- EuCuSF in P4/nmm, tetragonal: GGA-PBEsol cell volume (Z = 2) 124.5 Å³
- BeZn3Te4 in R3m: GGA-PBEsol cell volume (hexagonal axes, Z = 3) 635.8 Å³
- ReSeO$_6$ in P6/mmm, hexagonal: SevenNet-l3i5 (machine-learned potential) cell volume (Z = 3) 340.3 Å³
- SrZn2As2 in P-3m1: r²SCAN+D3(BJ) cell volume 109.6 Å³, number of formula units Z 1, volume per atom 21.91 Å³